Calculated properties

[r²SCAN+rVV10] TlSnSbO6 (space group P42nm): density = 7.95 g/cm³, cohesive energy = 4.36 eV/atom
[r2SCAN] ferroelectric rubidium dihydrogen phosphate (space group Fdd2): density = 2.85 g/cm³, energy above competing phases = -17 meV/atom, cohesive energy = 4.48 eV/atom [expt.: RbH2PO4 (tetragonal, I-42d): density = 2.8 g/cm³ (single crystal, 298 K)]
[PBE] TaW₂BP₂ (space group Amm2): density = 12.70 g/cm³, energy above competing phases = 62 meV/atom, cohesive energy = 6.88 eV/atom, states at Fermi level = 0.36 per eV per atom
[r2SCAN] gadolinium titanate pyrochlore: density = 6.58 g/cm³, energy above competing phases = -7 meV/atom, cohesive energy = 6.98 eV/atom [expt.: density = 6660 kg/m³]
[r2SCAN] ordered HfSb₀.₅As₀.₅ (space group P-4m2): density = 7.69 g/cm³, energy above competing phases = 744 meV/atom, cohesive energy = 4.71 eV/atom, states at Fermi level = 0.57 per eV per atom
[r²SCAN+rVV10] ordered Hg₀.₅Zn₀.₅Po (space group P4₁2₁2), treated as non-magnetic: density = 7.85 g/cm³, cohesive energy = 1.91 eV/atom, states at Fermi level = 0.005 per eV per atom
[PBE] tin monoxide (SnO) (space group Pbca): density = 5.01 g/cm³, energy above competing phases = 2 meV/atom, cohesive energy = 4.41 eV/atom [expt.: SnO (P4/nmm): density = 6.53 g/cm³ (specific gravity), cohesive energy = 833 kJ/mol (heats of formation)]
[PBE] bismuth arsenate (BiAsO₄) (space group I4₁/a): density = 7.34 g/cm³, energy above competing phases = 14 meV/atom, cohesive energy = 4.28 eV/atom [expt.: density = 7.64 g/cm³ (tetrarooseveltite, scheelite type, from X-ray cell)]